DFT results

Within DFT-r2SCAN, Ba4SnGe3O12 (P1) is found to have a hole eff. mass (directional harmonic avg.) of 3.019 m_e. a Zr2Co2In(111) slab (P4/mbm) was studied in DFT-r2SCAN, where its E_surf equals 1.88 J/m². Within DFT-r2SCAN, La-doped Mo at 900 K is found to have a free energy of grain boundary segregation of -2.092 eV, an E_seg at the most stable site of -2.515 eV and a misfit volume ΔV of 8.860 Å³. HfFe2 (I4/mmm) was studied in DFT-r2SCAN, where its density equals 10.53 g cm⁻³, its cohesive energy (E_coh) equals 5.24 eV per atom and its density of states at the Fermi energy equals 0.763 per eV per atom. Sc5ZrPt4 (P4/mmm) was studied in DFT-r2SCAN, where its Im ε_inter at ħω = 3 eV equals 4.8 and its Im ε_inter at ħω = 5 eV equals 17. Within DFT-HSE06, C migration by the interstitial mechanism in Cu2O (cuprite, charge 0) (remark: In r2SCAN the search met a form with two or more host atoms on other elements' sites, 1.3 eV under the path's top; In earlier runs, with structures that HSE06 relaxed itself, its barrier was 2.17 eV, so r2SCAN's may not suit this or the later methods; this method missed its lab check) is found to have a three-dimensional diffusion barrier of 2.05 eV. Within r2SCAN shifted to the HSE06 gap, CsIF8 (P4/nmm) is found to have an ordinary index no at 589 nm (E ⊥ c) of 1.54 and a nc(589 nm) of 1.50. F on S's site next to a vacancy of Mo in 2H-MoS2 (P63/mmc) was studied in DFT-r2SCAN, where its charge-state transition level (0/-) referenced to the VBM equals 0.06 eV and its charge-state transition level (-/2-) referenced to the VBM equals 0.65 eV. CaPuBr6 (R-3) was studied in r2SCAN+rVV10, where its density-of-states mass of conduction electrons equals 6.6 m_e, its electron effective density of states (Nc) at 300 K equals 4.2e+20 cm⁻³, its energy separation to the next conduction band of the same spin equals 0.22 eV, its energy offset to the CBM of the other spin channel equals 1.20 eV, its effective hole mass equals 2.3 m_e and its valence band DOS mass equals 1.8 m_e. The point defect V_Sb in SbPS4 (P-1) (atomic position 2i: 0.09, 0.5, 0.32) was studied in r2SCAN+rVV10 with HSE06 band edges, where its charge-state transition level (+/-) referenced to the VBM equals 0.82 eV, its charge-state transition level (+/-) under the CBM equals 1.92 eV, its charge-state transition level (-/3-) referenced to the VBM equals 1.79 eV and its charge-state transition level (-/3-) under the CBM equals 0.95 eV. Within DFT-HSE06, Mg2Ag7Sn2Sb (Cmmm) is found to have a calculated bandgap of 0.00 eV. Mg3WO6 (R-3) was studied in DFT-r2SCAN, where its max. polar LO freq. equals 818 1/cm. Ba6Pd2AgAu (R3) was studied in DFT-r2SCAN, where its shear elastic modulus equals 8.5 GPa, its modulus of elasticity equals 22.5 GPa, its Poisson ratio equals 0.32, its density equals 5.21 g cm⁻³, its inverse volume compressibility equals 20.6 GPa and its universal anisotropy index A^U equals 0.20. Within DFT-r2SCAN, Zr2Sn (P4/nmm) is found to have a Zr 4d partial density of states at the Fermi level per eV per Zr atom of 0.77, a Sn 5s partial density of states at the Fermi level per eV per Sn atom of 0.006 and a Sn 5p partial density of states at the Fermi level per eV per Sn atom of 0.13. Within DFT-r2SCAN, VW (Cmmm) is found to have a V 3d PDOS per atom integrated over occupied states of 3.9, a normalized first moment of the occupied V 3d projected density of states about EF of -1.46 eV, a W 5d PDOS per atom integrated over occupied states of 5.0 and a normalized first moment of the occupied W 5d projected density of states about EF of -2.43 eV. N-type carriers in Ag2CdSnSeS3 (Cm) was studied in r2SCAN + spin-orbit coupling (remark: The undoped crystal's own electrons and holes change the coefficient by 10 μV/K or more up to 10¹⁸ per cm³ at 900 K, and the second set's often at heavier doping and lower temperature too. Those values hang on the gap, and on giving electrons and holes the same relaxation time. r2SCAN usually makes a gap too narrow. HSE06 gives these bands a gap of 1.14 eV), where its thermoelectric power at 600 K and a carrier density of 1e+18 cm⁻³ equals -313 uV/K, its thermoelectric power at 600 K and a carrier density of 1e+19 cm⁻³ equals -146 uV/K and its thermoelectric power at 600 K and a carrier density of 1e+20 cm⁻³ equals -51 uV/K.